| crystal | symmetry | theory | remark | result |
|---|---|---|---|---|
| Ga₃K₂ | I4/mmm | r2SCAN meta-GGA | - | conventional cell volume (20 atoms) 546.4 Å³; volume per atom 27.32 Å³ |
| As₂Ta | P6₂22 | DFT (PBEsol) | - | conventional cell volume 147.5 Å³; number of atoms in the cell 9; volume per atom 16.39 Å³ |
| AsAu₄Bi₂PSr₄ | P3m1 | SevenNet-0 (machine-learned potential) | doubtful | conventional cell volume 339.0 Å³; number of formula units Z 1 |
| AgCu₂ | P-3m1 | r2SCAN meta-GGA | - | conventional cell volume (3 atoms) 40.85 Å³ |
| Bi₂CaO₈Sn | Cmm2 | DFT (PBEsol) | - | conventional cell volume (24 atoms) 329.7 Å³ |
| ordered Cd₀.₅Zn₀.₅Se | I-42d | r²SCAN+rVV10 | - | conventional cell volume (16 atoms) 403.4 Å³ |
| ZB InP | - | MACE-MPA-0 (machine-learned potential) | - | conventional cell volume 213.8 Å³; number of atoms in the cell 8 |
| LaNRu | P4₂/mmc | r2SCAN meta-GGA | - | conventional cell volume (6 atoms) 108.5 Å³ |
| defect chalcopyrite CdGa₂Te₄ | - | SevenNet-0 (machine-learned potential) | - | conventional cell volume (14 atoms) 469.6 Å³ |
| Ag₄LaMg₂Sr₅ | I4/mmm | DFT (PBEsol) | - | conventional cell volume (24 atoms) 720.5 Å³ |
| Hg3S2Se | P3m1 | r2SCAN meta-GGA | - | conventional cell volume (6 atoms) 163.1 Å³ |
| CoFe₆Ni | R-3m | r2SCAN meta-GGA | - | conventional cell volume (hexagonal axes) 276.0 Å³; number of atoms in the cell 24 |
| NbSn3S8 | P-3m1 | vdW-DF-C09 | - | conventional cell volume 262.4 Å³; number of formula units Z 1 |
| Cu₂O₅S | Pnnm | r²SCAN+U | - | conventional cell volume 411.8 Å³; number of formula units Z 4; volume per atom 12.87 Å³ |
| ordered Sn₀.₄Si₀.₁Ge₀.₅ | Imm2 | rev-vdW-DF2 | - | conventional cell volume (20 atoms) 562.9 Å³ |
| cubic antiperovskite OSnSr₃ | - | MACE-MPA-0 (machine-learned potential) | - | conventional cell volume (5 atoms) 137.4 Å³; volume per atom 27.49 Å³ |
| BaNb2O6 | P4 | r2SCAN meta-GGA | - | conventional cell volume (Z = 5) 636.3 Å³ |
| Cs₃F₆Zn | P-1 | PET-MAD-S 1.6 (machine-learned potential) | doubtful | conventional cell volume 204.4 Å³; number of formula units Z 1 |
| IrNbTa₂ | P4/mmm | HSE06 hybrid DFT | - | conventional cell volume 66.76 Å³; number of formula units Z 1 |
| BiPd₂S₆Zr | P2₁/c | r²SCAN+rVV10 | - | conventional cell volume (Z = 8) 1649 Å³; volume per atom 20.61 Å³ |
| Ag₇O₂₈P₈Tl | P1 | r2SCAN meta-GGA | - | conventional cell volume (Z = 1) 558.4 Å³; volume per atom 12.69 Å³ |
| Ag₂Ge₃HgYb₃ | Amm2 | r2SCAN meta-GGA | - | conventional cell volume (Z = 2) 379.5 Å³; volume per atom 21.09 Å³ |
| zircon-type CrNdO₄ | - | r²SCAN+U | - | conventional cell volume (24 atoms) 344.2 Å³ |
| CsAcHgTe3 | Cmcm | r2SCAN meta-GGA | - | conventional cell volume 1020 Å³; number of atoms in the cell 24 |